Computed values

Calculations on amorphous Al24.4B19.1O39N17.5 with r²SCAN (remark: a learned potential made the glass) yield a static dielectric constant of 7.313.